DFT results

r²SCAN with HSE06 band edges gives a Bi antisite on the Mo site (Bi_Mo) in Bi10Mo3O24 in C2 (Wyckoff 4c, x = 0.13, y = 0.96, z = 0.93, in the chemical potential limit that most favors the defect) (remark: further charges may be stable) a formation energy with Fermi level at valence band top (charge -1) of 3.40 eV.
r²SCAN with HSE06 band edges gives a Ru-on-Zr substitution (Ru_Zr) in monoclinic ZrO2 (under the most favorable growth conditions for the defect) (remark: further charges may be stable) a formation energy with Fermi level at valence band top (charge -4) of 18.07 eV.
r²SCAN with HSE06 band edges predicts that a vacancy on the N sublattice (V_N) in Mg3WN4 in Pmn2_1 (2a site, fractional coordinates 0, 0.14, 0.6, growth limit where the defect forms most readily) (remark: further charges may be stable) has a formation energy with Fermi level at valence band top (charge -3) of 16.47 eV.
r²SCAN with HSE06 band edges predicts that an Al antisite on the Ga site (Al_Ga) in CuAu-ordered GaAlAs2 (under the most favorable growth conditions for the defect) has a formation energy with Fermi level at valence band top (charge 0) of -0.01 eV.
r²SCAN with HSE06 band edges gives the Li interstitial (Li_i) in rocksalt MgSe in Fm-3m (under the most favorable growth conditions for the defect) a formation energy with Fermi level at valence band top (charge +1) of -0.92 eV and a formation energy with Fermi level at valence band top (charge 0) of 1.72 eV.
r²SCAN with HSE06 band edges gives a vacancy on the Se sublattice (V_Se) in zincblende ZnSe in F-43m (under the most favorable growth conditions for the defect) (remark: further charges may be stable) a formation energy with Fermi level at valence band top (charge +2) of -0.47 eV, a formation energy with Fermi level at valence band top (charge 0) of 2.25 eV, a formation energy with Fermi level at valence band top (charge -1) of 4.63 eV, a formation energy with Fermi level at valence band top (charge -2) of 6.82 eV and a formation energy with Fermi level at valence band top (charge -3) of 10.22 eV.
r²SCAN with HSE06 band edges predicts that P vacancy in chalcopyrite CdGeP2 in I-42d (in the growth that favours it most) has a formation energy with Fermi level at valence band top (charge +3) of 1.51 eV, a formation energy with Fermi level at valence band top (charge +2) of 1.42 eV, a formation energy with Fermi level at valence band top (charge +1) of 1.23 eV, a formation energy with Fermi level at valence band top (charge 0) of 1.72 eV, a formation energy with Fermi level at valence band top (charge -1) of 2.43 eV and a formation energy with Fermi level at valence band top (charge -2) of 4.16 eV.
r²SCAN with HSE06 band edges predicts that a Si-on-Al substitution (Si_Al) in monoclinic AlNbO4 in C2/m (under the most favorable growth conditions for the defect) (remark: further charges may be stable) has a formation energy with Fermi level at valence band top (charge +1) of -3.10 eV and a formation energy with Fermi level at valence band top (charge 0) of 1.30 eV.
r²SCAN with HSE06 band edges gives a vacancy on the P sublattice (V_P) in Ga3Al2P3S3 in Pmm2 (Wyckoff 1c, x = 0.5, y = 0, z = 0.74, in the chemical potential limit that most favors the defect) (remark: further charges may be stable) a formation energy with Fermi level at valence band top (charge -3) of 8.33 eV.
r²SCAN+rVV10 with HSE06 band edges predicts that Cd vacancy in HgCdS2 in Pmn21 (in the growth that favours it most) has a formation energy with Fermi level at valence band top (charge +4) of 0.72 eV, a formation energy with Fermi level at valence band top (charge +2) of 0.71 eV, a formation energy with Fermi level at valence band top (charge +1) of 1.52 eV, a formation energy with Fermi level at valence band top (charge 0) of 1.77 eV and a formation energy with Fermi level at valence band top (charge -2) of 3.27 eV.
r²SCAN with HSE06 band edges gives the H interstitial (H_i) in clinobarylite (BaBe2Si2O7) (under the most favorable growth conditions for the defect) a formation energy with Fermi level at valence band top (charge +1) of -2.09 eV, a formation energy with Fermi level at valence band top (charge 0) of 3.64 eV and a formation energy with Fermi level at valence band top (charge -1) of 7.46 eV.
r²SCAN+rVV10 with HSE06 band edges gives an In-on-Cd substitution (In_Cd) in cubic CdTe (under the most favorable growth conditions for the defect) a formation energy with Fermi level at valence band top (charge +1) of -0.79 eV, a formation energy with Fermi level at valence band top (charge 0) of 0.77 eV and a formation energy with Fermi level at valence band top (charge -1) of 2.61 eV.
r²SCAN with HSE06 band edges gives a C-on-N substitution (C_N) in pyrite-type GeN2 in Pa-3 (at the chemical potentials of the host's decomposition phases) (remark: further charges may be stable) a formation energy with Fermi level at valence band top (charge -1) of 2.38 eV.
r²SCAN with HSE06 band edges predicts that a Br-on-S substitution (Br_S) in PtS in P4_2/m (under the most favorable growth conditions for the defect) has a formation energy with Fermi level at valence band top (charge +1) of 1.10 eV and a formation energy with Fermi level at valence band top (charge 0) of 2.31 eV.
r²SCAN with HSE06 band edges gives a F-on-S substitution (F_S) in Er2HfS5 in Pnma (8d site (0.1, 0.04, 0.66), growth conditions most favorable to the defect) a formation energy with Fermi level at valence band top (charge +1) of -0.89 eV and a formation energy with Fermi level at valence band top (charge 0) of 1.15 eV.
r²SCAN+rVV10 with HSE06 band edges gives a Ni-on-Al substitution (Ni_Al) in AgAl3As2Te2 in P-4m2 (defect at 1d (0, 0, 0.5), synthesis conditions under which it forms most readily) (remark: further charges may be stable) a formation energy with Fermi level at valence band top (charge -1) of 1.77 eV, a formation energy with Fermi level at valence band top (charge -2) of 2.92 eV and a formation energy with Fermi level at valence band top (charge -3) of 4.94 eV.
r²SCAN+rVV10 with HSE06 band edges gives the Se self-interstitial (Se_i) in Sb2Se3 in C2/m (under the most favorable growth conditions for the defect) a formation energy with Fermi level at valence band top (charge +2) of 1.26 eV, a formation energy with Fermi level at valence band top (charge 0) of 1.11 eV and a formation energy with Fermi level at valence band top (charge -2) of 3.44 eV.
r²SCAN+rVV10 with HSE06 band edges predicts that a vacancy on the Al sublattice (V_Al) in AgCuAl2Te4 in I-4 (defect at 2d (0, 0.5, 0.75), synthesis conditions under which it forms most readily) (remark: further charges may be stable) has a formation energy with Fermi level at valence band top (charge -3) of 4.17 eV.
r²SCAN+rVV10 with HSE06 band edges gives interstitial Cs in Cs2Rb3Br5 in C2/m (in the growth that favours it most) a formation energy with Fermi level at valence band top (charge +1) of -3.33 eV and a formation energy with Fermi level at valence band top (charge 0) of 1.66 eV.
r²SCAN+rVV10 with HSE06 band edges gives a vacancy on the In sublattice (V_In) in CuAu-I InAlAs2 (under the most favorable growth conditions for the defect) a formation energy with Fermi level at valence band top (charge -1) of 3.52 eV, a formation energy with Fermi level at valence band top (charge -2) of 4.26 eV and a formation energy with Fermi level at valence band top (charge -3) of 5.41 eV.
r²SCAN+rVV10 with HSE06 band edges predicts that a Nb-on-Mo substitution (Nb_Mo) in WMoS4 in P-6m2 (under the most favorable growth conditions for the defect) has a formation energy with Fermi level at valence band top (charge 0) of 0.30 eV and a formation energy with Fermi level at valence band top (charge -1) of 0.39 eV.
r²SCAN with HSE06 band edges gives a Sb-on-Se substitution (Sb_Se) in Ag2PSe3 in P2_12_12_1 (4a site, fractional coordinates 0.08, 0.68, 0.04, growth limit where the defect forms most readily) a formation energy with Fermi level at valence band top (charge -1) of 2.12 eV.
r²SCAN with HSE06 band edges gives S on P's site in LaSiP3 in P21/c (site 4e at 0.32 0.71 0.74, in the growth that favours it most) a formation energy with Fermi level at valence band top (charge +1) of -0.14 eV, a formation energy with Fermi level at valence band top (charge 0) of 1.12 eV and a formation energy with Fermi level at valence band top (charge -1) of 2.82 eV.
r²SCAN with HSE06 band edges predicts that a vacancy on the O sublattice (V_O) in TiSn2O4 in P4_2/mbc (8g site at (0.34, 0.84, 0.25), under growth conditions most favorable to the defect) (remark: further charges may be stable) has a formation energy with Fermi level at valence band top (charge +2) of -0.42 eV and a formation energy with Fermi level at valence band top (charge +1) of 0.31 eV.